Calculated properties

At the DFT-r2SCAN level, AlBN2 (space group P-4m2) shows a unit-cell volume (Z = 1) of 32.27 Å³ and a volume per atom of 8.067 Å³.
At the DFT-r2SCAN level, SOCl3 (space group P1, no. 1) shows a unit cell volume (10 atoms) of 285.7 Å³ and a volume per atom of 28.57 Å³.
According to r2SCAN+rVV10, Pb2NiF6 (space group P-3, no. 147) has a volume of the unit cell (Z = 1) of 118.5 Å³.
According to DFT-PBEsol, SiGe (space group P3m1, no. 156) has a unit cell volume of 257.9 Å³, a number of formula units Z of 6 and a volume per atom of 21.49 Å³.